Calculated properties

GdTh2Sb3 (P63/mmc) by r2SCAN+rVV10 -> theoretical density 8.59 g/cm3, formation energy ΔE_cp relative to the most competing phases 36 meV atom⁻¹, cohesive energy 5.38 eV/atom, DOS at the Fermi level 0.42 per eV per atom
SrNbS2 (C2/c) by r2SCAN -> theoretical density 4.75 g/cm3, cohesive energy 5.08 eV/atom